Calculated properties

[r2SCAN+rVV10] hexagonal InGaO3 (space group P63/mmc): density-of-states mass of the electrons = 0.23 mₑ, density-of-states mass of the holes = 7.76 mₑ, electrons' least distance to the next band, among the states near their edge = 1.93 eV, electron mass in the lightest direction = 0.22 mₑ, electron mass in the heaviest direction = 0.23 mₑ, distance from the electrons' edge to the other spin's = 0.00 eV
[HSE] La4Bi2S9 (space group Pnma), Sn on Bi's site, site 4c at 0.43 0.25 0.44 (remark: further charges may be stable): transition level above valence band (+1/-1) = 0.74 eV, transition level below conduction band (+1/-1) = 0.97 eV
[GGA-PBEsol] Zr3C4 (space group Immm, No. 71): volume = 11.9 Å³/atom
[r²SCAN] Ca2AlRhO5 (space group Cmc21, No. 36): largest shear thickness coupling k2 = 13.7 %, largest clamped film e31f = 1.45 C/m², largest harvesting figure = 15.8 GPa
[r2SCAN with HSE06 band edges] rhombohedral perovskite BiAlO3, vacant oxygen site (VO), in the growth that favours it most: formation energy with Fermi level at valence band top (charge -4) = 19.51 eV
[HSE06 + spin-orbit coupling] ullmannite-type IrSbSe (space group P213, No. 198), conduction electrons: Seebeck coefficient at 300 K (doping 1e+18 per cm³) = -659 μV/K, Seebeck coefficient at 300 K (doping 1e+19 per cm³) = -461 μV/K, Seebeck coefficient at 300 K (doping 1e+20 per cm³) = -268 μV/K, Seebeck coefficient at 300 K (doping 1e+21 per cm³) = -111 μV/K
[r2SCAN+SOC] InPd6Te (space group P4/mmm, No. 123), -1% uniaxial strain along [110]: volume = 16.3 Å³/atom
[r²SCAN] Si (001) covered by NiSi, with P segregation: interface energy = 1.23 J/m²